## orthorhombic Ti2FeCsO6 (space group Immm, #71)
r²SCAN+U+rVV10 results
magnetic moment: 0.00 μB per formula unit

## Ru3O4 (space group Fd-3m)
DFT-PBE results
remark: doubtful
magnetic moment: 0.29 μB per formula unit

## Mo4MnGaSe8 (space group F-43m)
DFT-HSE06 results
remark: another spin order may be lower
net magnetic moment: 4.00 μB/formula unit

## NaAgF2 (space group R-3m)
DFT-r2SCAN results
net moment m per formula unit: 0.00 μ_B

## trigonal Ba23HgSb8B8O24 (space group P3m1, #156)
DFT-r2SCAN results
total magnetic moment: 0.00 μB per formula unit

## trigonal CrAl2Te4 (space group P-3m1, #164)
DFT-r2SCAN results
remark: the magnetic order is undecided
total spin moment per formula unit: 4.00 μB

## tetragonal Co2RhMgC (space group P4/mmm, #123)
DFT (LDA) results
remark: doubtful: the smearing may have much effect on the result
magnetic moment: 0.41 μB per formula unit

## tetragonal Ge5AsTe4 (space group I4/mmm, #139)
r²SCAN+rVV10 results
net magnetic moment: 0.00 μB/formula unit

## hexagonal SnWNb4C4 (space group P-6m2, #187)
DFT-r2SCAN results
magnetic moment per formula unit: 0.00 μB

## hexagonal Ta2BaO6 (space group P63/mcm, #193)
DFT-r2SCAN results
net magnetic moment: 0.00 μB/formula unit

## KNbSe2 (space group P-6m2)
r²SCAN+rVV10 results
magnetic moment per formula unit: 0.00 μB

## rhombohedral OsPa3Cs2O12 (space group R-3m, #166)
DFT-r2SCAN results
magnetic moment: 1.00 μB/formula unit

## trigonal Ni2Co (space group P-3m1, #164)
LDA (VWN) results
magnetic moment: 2.86 μB per formula unit

## monoclinic V3NbO8 (space group Cm, #8)
r²SCAN+U results
net magnetic moment: 0.00 μB/formula unit

## monoclinic TaTl3O4 (space group P21, #4)
DFT-HSE06 results
magnetic moment: 0.00 μB per formula unit

## orthorhombic Os2NdB2 (space group Fddd, #70)
DFT-r2SCAN results
remark: 4f moments left out
magnetic moment: 0.00 μB/formula unit

## MnFe4N5 (space group I-4m2)
DFT-PBEsol results
total magnetic moment: 0.00 μB/formula unit

## Co7PtB (space group F-43m)
DFT-r2SCAN results
total magnetic moment: 11.57 μB/formula unit

## In4PH4I5 (space group P2)
r²SCAN+rVV10 results
net moment per formula unit: 0.00 μB

## orthorhombic WHfZnO6 (space group Pbcn, #60)
r²SCANh results
net magnetic moment: 0.00 μB/formula unit

## trigonal ZrSeS (space group P-3m1, #164)
rev-vdW-DF2 results
magnetic moment per formula unit: 0.00 μB

## rhombohedral Mn3V3Si2 (space group R32, #155)
DFT-r2SCAN results
net moment: 2.6 μB/formula unit

## orthorhombic Al4NiRu2Mn (space group Cmmm, #65)
DFT-PBEsol results
remark: another spin order may be lower
total magnetic moment per formula unit: 2.05 μB

## orthorhombic BiSrK (space group Pnma, #62)
r²SCAN+rVV10 results
net moment per formula unit: 0.00 μB